DFT (r2SCAN) run on YSc3O6 (space group P2_1/m), neutral scandium vacancy defect, Wyckoff position 2e at (0.45, 0.25, 0.33), Sc-rich limit finished: unrelaxed formation energy = 15.46 eV
r2SCAN with HSE06 band edges run on LuBi(BO3)2 (space group R-3), tin substituting for bismuth, growth conditions giving the lowest defect formation energy finished: formation energy with Fermi level at valence band top (charge +1) = -1.24 eV, formation energy with Fermi level at valence band top (charge 0) = 1.95 eV, formation energy with Fermi level at valence band top (charge -1) = 4.40 eV